DFT results

Mg2ZnS2Te in #156; SevenNet-0 (machine-learned potential); conventional cell volume (Z = 1) 121.4 Å³
Si2B2ON4 in C2; DFT-r2SCAN; conventional cell volume (18 atoms) 214.2 Å³; volume per atom 11.90 Å³